DFT results

Q: What does r²SCAN give for monoclinic AgTeO4 (#14)?
A: The electrons per atom (filled shells, Ag 4d) is 9.4, the band centre from the valence band top (filled shells, Ag 4d) is -3.02 eV, the electrons per atom (filled shells, Te 5s) is 0.7, the band centre from the valence band top (filled shells, Te 5s) is -10.79 eV, the electrons per atom (filled shells, Te 5p) is 1.3 and the band centre from the valence band top (filled shells, Te 5p) is -6.70 eV.

Q: What does r²SCAN give for orthorhombic Zr2NdLaO7 (#74)?
A: The electrons per atom (filled shells, La 5d) is 1.1, the band centre from the valence band top (filled shells, La 5d) is -2.33 eV, the electrons per atom (filled shells, La 4f) is 0.2, the band centre from the valence band top (filled shells, La 4f) is -1.26 eV, the electrons per atom (filled shells, Nd 5d) is 1.1 and the band centre from the valence band top (filled shells, Nd 5d) is -2.32 eV.

Q: What does r²SCAN give for cubic Ga2IrRu (#225)?
A: The electrons per atom (filled shells, Ga 4p) is 2.1 and the band centre from the Fermi level (filled shells, Ga 4p) is -4.55 eV.

Q: What does r2SCAN+rVV10 give for triclinic C12H12Cl2CuN2O10 (#2)?
A: The electrons per atom (filled shells, N 2p) is 3.6, the band centre from the valence band top (filled shells, N 2p) is -4.92 eV, the electrons per atom (filled shells, H 1s) is 0.6, the band centre from the valence band top (filled shells, H 1s) is -6.21 eV, the electrons per atom (filled shells, Cu 3d) is 9.2 and the band centre from the valence band top (filled shells, Cu 3d) is -1.86 eV.

Q: What does r2SCAN+rVV10 give for orthorhombic SnHgSe (#67)?
A: The electrons per atom (filled shells, Hg 5d) is 10, the band centre from the Fermi level (filled shells, Hg 5d) is -7.18 eV, the electrons per atom (filled shells, Sn 5s) is 1.9, the band centre from the Fermi level (filled shells, Sn 5s) is -6.46 eV, the electrons per atom (filled shells, Sn 5p) is 1.9 and the electrons per atom (filled shells, Se 4p) is 4.5.

Task: estimate the r2SCAN+rVV10 result for monoclinic Bi3Mg2Ca2 (#12).
Answer: electrons per atom (filled shells, Bi 6s) 1.8, band centre from the valence band top (filled shells, Bi 6s) -10.74 eV, electrons per atom (filled shells, Bi 6p) 4.7 and band centre from the valence band top (filled shells, Bi 6p) -2.18 eV

Q: What does r²SCAN give for monoclinic Y3NS3 (#14)?
A: The electrons per atom (filled shells, Y 4d) is 1.7, the band centre from the valence band top (filled shells, Y 4d) is -2.72 eV, the electrons per atom (filled shells, N 2p) is 4.1, the band centre from the valence band top (filled shells, N 2p) is -1.23 eV, the electrons per atom (filled shells, S 3p) is 4.8 and the band centre from the valence band top (filled shells, S 3p) is -1.79 eV.

Task: estimate the r²SCAN result for tetragonal Sc4GeS3 (#139).
Answer: electrons per atom (filled shells, S 3p) 4.8 and band centre from the Fermi level (filled shells, S 3p) -5.35 eV

Task: estimate the r2SCAN+rVV10 result for monoclinic C12H10Li2O6 (#15).
Answer: electrons per atom (filled shells, H 1s) 0.6, band centre from the valence band top (filled shells, H 1s) -6.31 eV, electrons per atom (filled shells, C 2p) 2.7, band centre from the valence band top (filled shells, C 2p) -5.02 eV, electrons per atom (filled shells, O 2p) 4.9 and band centre from the valence band top (filled shells, O 2p) -3.87 eV

Task: estimate the r²SCAN result for orthorhombic GaNi4Sc (#65).
Answer: electrons per atom (filled shells, Ga 4p) 2.7 and band centre from the Fermi level (filled shells, Ga 4p) -3.88 eV

Task: estimate the r2SCAN+rVV10 result for rhombohedral TiS2 (titanium disulphide) (#166).
Answer: electrons per atom (filled shells, Ti 3d) 2.6, electrons per atom (filled shells, S 3p) 4.5 and band centre from the valence band top (filled shells, S 3p) -3.00 eV

Q: What does r²SCAN give for monoclinic VRbOF4 (#14)?
A: The electrons per atom (filled shells, Rb 4p) is 6.0, the band centre from the valence band top (filled shells, Rb 4p) is -6.54 eV, the electrons per atom (filled shells, V 3d) is 2.7, the band centre from the valence band top (filled shells, V 3d) is -2.75 eV, the electrons per atom (filled shells, O 2p) is 4.5 and the band centre from the valence band top (filled shells, O 2p) is -1.05 eV.

Q: What does r²SCAN give for monoclinic Pt2Mg8Ge (#12)?
A: The electrons per atom (filled shells, Pt 5d) is 9.5, the band centre from the Fermi level (filled shells, Pt 5d) is -3.52 eV, the electrons per atom (filled shells, Ge 4s) is 1.8, the band centre from the Fermi level (filled shells, Ge 4s) is -8.60 eV, the electrons per atom (filled shells, Ge 4p) is 4.4 and the band centre from the Fermi level (filled shells, Ge 4p) is -2.67 eV.

Q: What does r²SCAN give for filled skutterudite Fe4ThP12?
A: The electrons per atom (filled shells, Th 6d) is 2.7, the band centre from the valence band top (filled shells, Th 6d) is -5.35 eV, the electrons per atom (filled shells, Th 5f) is 0.9, the band centre from the valence band top (filled shells, Th 5f) is -2.32 eV, the electrons per atom (filled shells, Fe 3d) is 7.1 and the band centre from the valence band top (filled shells, Fe 3d) is -1.92 eV.

Q: What does r2SCAN+U give for monoclinic MoZr2Ba3O9 (#12)?
A: The electrons per atom (filled shells, Ba 5p) is 5.9, the band centre from the valence band top (filled shells, Ba 5p) is -11.96 eV, the electrons per atom (filled shells, Zr 4d) is 1.8, the band centre from the valence band top (filled shells, Zr 4d) is -4.15 eV, the electrons per atom (filled shells, Mo 4d) is 3.7 and the band centre from the valence band top (filled shells, Mo 4d) is -3.73 eV.

Task: estimate the r2SCAN+rVV10 result for Cs3AcSc2Te6 (C2/m).
Answer: electrons per atom (filled shells, Cs 5p) 6.0, band centre from the valence band top (filled shells, Cs 5p) -8.80 eV, electrons per atom (filled shells, Sc 3d) 1.6, band centre from the valence band top (filled shells, Sc 3d) -1.66 eV, electrons per atom (filled shells, Ac 6d) 1.9 and electrons per atom (filled shells, Ac 5f) 0.5